DFT results

| formula | symmetry | theory | remark | result |
|---|---|---|---|---|
| AgNdO2 | I41/amd | MACE-MPA-0 (machine-learned potential) | - | cell volume V 259.8 Å³; number of atoms in the cell 16 |
| Ir7Hg | Fm-3m, cubic | r²SCAN | - | cell volume V 478.2 Å³; number of atoms in the cell 32 |
| AuCrS2 | P63/mmc | r²SCAN | - | cell volume V (Z = 2) 154.2 Å³; volume per atom 19.28 Å³ |
| HfZrO4 | I-4m2, tetragonal | GGA-PBEsol | - | cell volume V 168.7 Å³; number of atoms in the cell 12 |
| Ba2STe | P4/mmm, tetragonal | WC | - | cell volume V 149.0 Å³; number of atoms in the cell 4 |
| BeAg2TiS4 | I-42m, tetragonal | MS1 | - | cell volume V 325.8 Å³; number of atoms in the cell 16 |
| Zn4S2SeTe | I-42m, tetragonal | optB86b-vdW+U | - | cell volume V 355.3 Å³; number of formula units Z 2 |
| AgCuAl4 | P4/mmm, tetragonal | LDA | - | cell volume V (Z = 1) 99.11 Å³; volume per atom 16.52 Å³ |
| NaLaTe2 | R-3m, rhombohedral | r2SCAN+rVV10 | - | cell volume V (hexagonal axes) 409.8 Å³; number of atoms in the cell 12 |
| TaOsAs | Pnma, orthorhombic | r²SCAN | - | cell volume V (12 atoms) 184.9 Å³ |
| Cs13Bi3F4 | Im-3m | r²SCAN | - | cell volume V (40 atoms) 1743 Å³ |
| MgZnSSe | R3m, rhombohedral | GGA-PBE | - | cell volume V (hexagonal axes, 12 atoms) 280.3 Å³ |
| La3Cu3In | Cmcm, orthorhombic | r²SCAN | - | cell volume V (Z = 4) 676.2 Å³; volume per atom 24.15 Å³ |
| SrMgAg2In2 | P-3m1, trigonal | r2SCAN+SOC | - | cell volume V 149.0 Å³; number of formula units Z 1 |
| Ir3Ni4 | C2/m, monoclinic | r²SCAN | - | cell volume V 170.6 Å³; number of formula units Z 2 |
| MgMn2Zn3Se6 | P-62m | r²SCAN | - | cell volume V 281.1 Å³; number of formula units Z 1 |
| Mn2O3 | R-3c, rhombohedral | r²SCAN | doubtful: this method may have relaxed the cell to another structure than the given one | cell volume V (hexagonal axes) 300.2 Å³; number of formula units Z 6 |
| Sr2ZrSnO6 | P4/mmm, tetragonal | GGA-PBE | - | cell volume V (Z = 1) 141.3 Å³; volume per atom 14.13 Å³ |
| BiSbTe3 | R3m, rhombohedral | PET-OMAD-S+D3(BJ) (machine-learned potential) | - | cell volume V (hexagonal axes) 458.4 Å³; number of formula units Z 3 |
| Ta2VCN2 | Cm, monoclinic | r²SCAN | - | cell volume V (12 atoms) 123.6 Å³ |
| Zr5CuPb3 | P63/mcm, hexagonal | EAM (force field) | doubtful: it relaxed to a cell whose proportions differ from the given one's by over 8% | cell volume V (18 atoms) 472.3 Å³ |
| CsMgAuTe2 | Cmme | AM05 | - | cell volume V 720.4 Å³; number of atoms in the cell 20 |
| Sc2HfCu | P4/mmm, tetragonal | r²SCAN | - | cell volume V (Z = 1) 80.32 Å³; volume per atom 20.08 Å³ |
| TiVO4 | P-421m, tetragonal | GGA-PBEsol | - | cell volume V (Z = 2) 120.9 Å³ |